Computed values

[DFT (r2SCAN)] HoMoC2 in Pnma: principal component of the electric field gradient at the molybdenum site = 7.11 ×10²¹ V/m², asymmetry parameter η of the Mo EFG tensor = 0.74, abs(CQ) for Mo = 3.78 MHz, highest Mo NQR frequency = 1.05 MHz
[hybrid DFT (HSE06)] 4H-SiC in P63mc, P on Si's site next to interstitial C: Eb (energy cost of separating the pair) for Fermi level at the valence band maximum = -1.21 eV, Eb (energy cost of separating the pair) for Fermi level in the middle of the gap = 0.41 eV, Eb (energy cost of separating the pair) for Fermi level at the conduction band minimum = 2.08 eV, Eb (energy cost of separating the pair) for neutral pair from neutral constituents = 1.98 eV
[r2SCAN with spin–orbit coupling] NaH2PO2 in C2/m: r2SCAN band gap with spin-orbit coupling = 5.75 eV
[r2SCAN with spin–orbit coupling] BaNi2S4 in P21/m (remark: The undoped crystal's own electrons and holes change the coefficient by 10 μV/K or more up to 10¹⁸ per cm³ at 600 K and up to 10²⁰ at 900 K, and the second set's often at heavier doping and lower temperature too. Those values, of which some even have their sign reversed, hang on the gap, and on giving electrons and holes the same relaxation time. r2SCAN usually makes a gap too narrow. HSE06 gives these bands a gap of 1.95 eV): Seebeck coefficient along the most conductive principal axis at 600 K without doping = -526 μV K⁻¹, Seebeck coefficient along the most conductive principal axis at 900 K without doping = -415 μV K⁻¹, S (undoped, second-best conducting axis, 600 K) = -453 μV K⁻¹, S (undoped, second-best conducting axis, 900 K) = -376 μV K⁻¹, S (undoped, third-best conducting axis, 600 K) = 106 μV K⁻¹, S (undoped, third-best conducting axis, 900 K) = -15 μV K⁻¹